Simulation summary

We ran DFT (r2SCAN) on Cu2BeSiS4 (I-42m) and found that its largest ω_LO among the polar modes is 605 cm-1.
When pyrite-type RuS2 is calculated with DFT (r2SCAN), the largest ω_LO among the polar modes is 405 cm-1.
When Ca3Te2Se (Immm) is calculated with r2SCAN and r2SCAN+rVV10, the largest ω_LO among the polar modes is 242 cm-1.
When MgGa2Te4 (I-4) is calculated with r2SCAN and r2SCAN+rVV10, the largest ω_LO among the polar modes is 272 cm-1.